Calculated properties

| formula | space group | functional | result |
|---|---|---|---|
| BaVO3 | C2221 | r2SCAN+U | spin splitting between the valence band edges 1.49 eV; energy separation between the spin-up and spin-down conduction band minima 0.39 eV |
| RbScHBP₂O₉ | P1̄ | r²SCAN | energy separation between the two highest valence bands 0.05 eV |